Crystal & Space group & Theory & Result \\
\hline
Cu2PBr & P-6m2 & optB88-vdW & volume of the conventional unit cell (Z = 3) 257.7 Å³ \\
wurtzite GaAs & - & DFT-r2SCAN & volume of the conventional unit cell 90.96 Å³; number of formula units Z 2 \\